* SmCuO₃ [Pm-3m]: PBEsol volume of the unit cell 53.57 Å³, number of atoms in the cell 5